Co3S4 (P-3m1) was studied in DFT (r2SCAN), where its magnetic moment equals 0.00 μB per formula unit.

tetragonal CoMgK2F6 (P4/mmm) was studied in r2SCAN+U, where its magnetic moment equals 0.00 μB per formula unit.

tetragonal Mn2B (I4/mcm) was studied in r2SCAN+D4, where its magnetic moment equals 0.07 μB per formula unit.

Within DFT (r2SCAN), cubic GeV2O4 (Fd-3m) is found to have a magnetic moment of 0.00 μB per formula unit.